First-principles data

formula, space group, functional, result
MoZrSi, "Pnma, orthorhombic", r2SCAN, volume of the conventional unit cell (12 atoms) 202.3 Å³
hafnium germanate, "Cmmm, orthorhombic", PET-OMat-S (machine-learned potential), volume of the conventional unit cell (Z = 2) 135.1 Å³